First-principles data

Crystal	Symmetry	Theory	Result
cubic Nb2WMn	Fm-3m, No. 225	r2SCAN	unscreened plasma frequency 5.05 eV; r.m.s. Fermi speed 5.16 ×10⁵ m/s; ρλ 10.6 ×10⁻¹⁶ Ω m²
tetragonal Hf2Pd3Hg	P4mm, No. 99	r2SCAN	unscreened plasma frequency 3.59 eV; r.m.s. Fermi speed 4.88 ×10⁵ m/s; ρλ 19.3 ×10⁻¹⁶ Ω m²; lowest Drude plasma frequency 2.71 eV; largest principal value of ωp 3.95 eV; resistivity–mean free path product along the best axis 16.1 ×10⁻¹⁶ Ω m²
tetragonal LaAuTe	P4/nmm, No. 129	r2SCAN+rVV10	unscreened plasma frequency 0.52 eV; r.m.s. Fermi speed 2.83 ×10⁵ m/s; ρλ 568 ×10⁻¹⁶ Ω m²; lowest Drude plasma frequency 0.32 eV; largest principal value of ωp 0.60 eV; resistivity–mean free path product along the best axis 471 ×10⁻¹⁶ Ω m²
orthorhombic La3Pd2Sn7	Cmmm, No. 65	r2SCAN	unscreened plasma frequency 3.27 eV; r.m.s. Fermi speed 5.69 ×10⁵ m/s; ρλ 28.8 ×10⁻¹⁶ Ω m²; lowest Drude plasma frequency 2.29 eV; largest principal value of ωp 4.00 eV; resistivity–mean free path product along the best axis 19.7 ×10⁻¹⁶ Ω m²
Nb3MoCo2	Fmm2	r2SCAN	unscreened plasma frequency 3.25 eV; r.m.s. Fermi speed 2.79 ×10⁵ m/s; ρλ 13.9 ×10⁻¹⁶ Ω m²; lowest Drude plasma frequency 3.08 eV; largest principal value of ωp 3.46 eV; resistivity–mean free path product along the best axis 12.6 ×10⁻¹⁶ Ω m²
hexagonal CrIr3	P6_3/mmc, No. 194	r2SCAN	unscreened plasma frequency 6.32 eV; r.m.s. Fermi speed 5.78 ×10⁵ m/s; ρλ 7.49 ×10⁻¹⁶ Ω m²; lowest Drude plasma frequency 5.99 eV; largest principal value of ωp 6.95 eV; resistivity–mean free path product along the best axis 6.08 ×10⁻¹⁶ Ω m²
orthorhombic Pd2Pt2Cu	Immm, No. 71	r2SCAN	unscreened plasma frequency 4.75 eV; r.m.s. Fermi speed 3.14 ×10⁵ m/s; ρλ 8.96 ×10⁻¹⁶ Ω m²; lowest Drude plasma frequency 3.53 eV; largest principal value of ωp 5.89 eV; resistivity–mean free path product along the best axis 6.24 ×10⁻¹⁶ Ω m²
orthorhombic Ca3Mg3In8	Immm, No. 71	r2SCAN	unscreened plasma frequency 3.91 eV; r.m.s. Fermi speed 6.94 ×10⁵ m/s; ρλ 23.3 ×10⁻¹⁶ Ω m²; lowest Drude plasma frequency 3.33 eV; largest principal value of ωp 4.27 eV; resistivity–mean free path product along the best axis 20.9 ×10⁻¹⁶ Ω m²
tetragonal TiW4Si10	I4/mmm, No. 139	r2SCAN	unscreened plasma frequency 3.07 eV; r.m.s. Fermi speed 5.35 ×10⁵ m/s; ρλ 29.9 ×10⁻¹⁶ Ω m²; lowest Drude plasma frequency 1.18 eV; largest principal value of ωp 3.67 eV; resistivity–mean free path product along the best axis 21.1 ×10⁻¹⁶ Ω m²
Y3RhPt2AlSn2	Amm2	r2SCAN	unscreened plasma frequency 3.77 eV; r.m.s. Fermi speed 4.96 ×10⁵ m/s; ρλ 18.3 ×10⁻¹⁶ Ω m²; lowest Drude plasma frequency 2.82 eV; largest principal value of ωp 5.16 eV; resistivity–mean free path product along the best axis 9.97 ×10⁻¹⁶ Ω m²
tetragonal PtAlCrO6	P4_2nm, No. 102	r2SCAN	unscreened plasma frequency 0.65 eV; r.m.s. Fermi speed 1.55 ×10⁵ m/s; ρλ 204 ×10⁻¹⁶ Ω m²; lowest Drude plasma frequency 0.31 eV; largest principal value of ωp 0.76 eV; resistivity–mean free path product along the best axis 154 ×10⁻¹⁶ Ω m²
cubic Hf2MnFe	Fm-3m, No. 225	r2SCAN	unscreened plasma frequency 5.39 eV; r.m.s. Fermi speed 4.28 ×10⁵ m/s; ρλ 8.04 ×10⁻¹⁶ Ω m²; current spin polarization 26 %
orthorhombic Sc6FeRu5	Immm, No. 71	r2SCAN	unscreened plasma frequency 4.31 eV; r.m.s. Fermi speed 4.48 ×10⁵ m/s; ρλ 13.0 ×10⁻¹⁶ Ω m²; lowest Drude plasma frequency 3.20 eV; largest principal value of ωp 5.56 eV; resistivity–mean free path product along the best axis 8.57 ×10⁻¹⁶ Ω m²
orthorhombic Hf3PdPt2Zn2Al	Amm2, No. 38	r2SCAN	unscreened plasma frequency 3.86 eV; r.m.s. Fermi speed 4.82 ×10⁵ m/s; ρλ 16.8 ×10⁻¹⁶ Ω m²; lowest Drude plasma frequency 2.05 eV; largest principal value of ωp 5.79 eV; resistivity–mean free path product along the best axis 7.97 ×10⁻¹⁶ Ω m²
Ti2FeAl3	P63/mmc	r2SCAN	unscreened plasma frequency 2.32 eV; r.m.s. Fermi speed 2.09 ×10⁵ m/s; ρλ 20.5 ×10⁻¹⁶ Ω m²; lowest Drude plasma frequency 1.75 eV; largest principal value of ωp 3.16 eV; resistivity–mean free path product along the best axis 11.3 ×10⁻¹⁶ Ω m²
BaPdAl	Pbcm	r2SCAN	unscreened plasma frequency 2.74 eV; r.m.s. Fermi speed 3.99 ×10⁵ m/s; ρλ 30.6 ×10⁻¹⁶ Ω m²; lowest Drude plasma frequency 1.55 eV; largest principal value of ωp 3.72 eV; resistivity–mean free path product along the best axis 18.8 ×10⁻¹⁶ Ω m²
Nb3N2	R-3c	r2SCAN	unscreened plasma frequency 3.83 eV; r.m.s. Fermi speed 3.65 ×10⁵ m/s; ρλ 12.9 ×10⁻¹⁶ Ω m²; lowest Drude plasma frequency 3.70 eV; largest principal value of ωp 4.08 eV; resistivity–mean free path product along the best axis 11.4 ×10⁻¹⁶ Ω m²
hexagonal Sc3RhGa3Sn2	P-62m, No. 189	r2SCAN	unscreened plasma frequency 2.91 eV; r.m.s. Fermi speed 4.75 ×10⁵ m/s; ρλ 28.2 ×10⁻¹⁶ Ω m²; lowest Drude plasma frequency 2.89 eV; largest principal value of ωp 2.96 eV; resistivity–mean free path product along the best axis 24.3 ×10⁻¹⁶ Ω m²
rhombohedral Y4RuCu2In	R-3m, No. 166	r2SCAN	unscreened plasma frequency 3.76 eV; r.m.s. Fermi speed 4.99 ×10⁵ m/s; ρλ 18.0 ×10⁻¹⁶ Ω m²; lowest Drude plasma frequency 3.06 eV; largest principal value of ωp 4.07 eV; resistivity–mean free path product along the best axis 15.5 ×10⁻¹⁶ Ω m²
La2In3Ge2	C2/m	r2SCAN	unscreened plasma frequency 4.00 eV; r.m.s. Fermi speed 6.50 ×10⁵ m/s; ρλ 21.2 ×10⁻¹⁶ Ω m²; lowest Drude plasma frequency 3.56 eV; largest principal value of ωp 4.40 eV; resistivity–mean free path product along the best axis 17.5 ×10⁻¹⁶ Ω m²
orthorhombic Ca3La3Sn4	Amm2, No. 38	r2SCAN	unscreened plasma frequency 1.28 eV; r.m.s. Fermi speed 2.45 ×10⁵ m/s; ρλ 78.9 ×10⁻¹⁶ Ω m²; lowest Drude plasma frequency 1.17 eV; largest principal value of ωp 1.36 eV; resistivity–mean free path product along the best axis 70.9 ×10⁻¹⁶ Ω m²
tetragonal Sr2Ir4AlGe3	P-4m2, No. 115	r2SCAN	unscreened plasma frequency 3.90 eV; r.m.s. Fermi speed 5.30 ×10⁵ m/s; ρλ 17.6 ×10⁻¹⁶ Ω m²; lowest Drude plasma frequency 2.88 eV; largest principal value of ωp 4.32 eV; resistivity–mean free path product along the best axis 14.4 ×10⁻¹⁶ Ω m²
tetragonal LaIr4Sn6	I-42m, No. 121	r2SCAN	unscreened plasma frequency 2.82 eV; r.m.s. Fermi speed 4.61 ×10⁵ m/s; ρλ 32.7 ×10⁻¹⁶ Ω m²; lowest Drude plasma frequency 1.31 eV; largest principal value of ωp 3.33 eV; resistivity–mean free path product along the best axis 24.1 ×10⁻¹⁶ Ω m²
rhombohedral Sc3TiCo8	R3m, No. 160	r2SCAN	unscreened plasma frequency 3.18 eV; r.m.s. Fermi speed 2.26 ×10⁵ m/s; ρλ 13.2 ×10⁻¹⁶ Ω m²; lowest Drude plasma frequency 2.97 eV; largest principal value of ωp 3.27 eV; resistivity–mean free path product along the best axis 12.4 ×10⁻¹⁶ Ω m²